Calculated properties

chalcopyrite AlCuSe2, +2.25% axial strain in the [110] direction by PBEsol → lowest optical phonon at the zone centre (negative if imaginary) 60.31 cm⁻¹
ScSe2 (C2/m) by r²SCAN → energy above hull 58 meV/atom, cohesive energy 4.61 eV/atom, density 4.59 g/cm³
Cu3Mg4 (No. 191) by r²SCAN → interband ε2 (3 eV) 5.3, interband ε2 (5 eV) 2.6
FeNi3(100) on indium niobate (010) by r2SCAN+rVV10 (remark: this method failed a lab check: work of separation) → work of separation 2.12 J/m²
CdSiPAs (No. 24) by PBEsol → lowest optical phonon at the zone centre (negative if imaginary) 52.52 cm⁻¹
GaIr5Sc6 (No. 71) by r²SCAN → volume 16.9 Å³ per atom
TiBaSeS2 (No. 20) by r²SCAN → quadrupole coupling size (S) 6.33 MHz, highest NQR line (S) 3.17 MHz
Ca2In6Sn (P-3m1) by r²SCAN → electrons per atom (filled shells, In 5s) 1.2, band centre from the Fermi level (filled shells, In 5s) -5.32 eV, electrons per atom (filled shells, In 5p) 2.2, band centre from the Fermi level (filled shells, In 5p) -3.04 eV, electrons per atom (filled shells, Sn 5s) 1.4, band centre from the Fermi level (filled shells, Sn 5s) -7.41 eV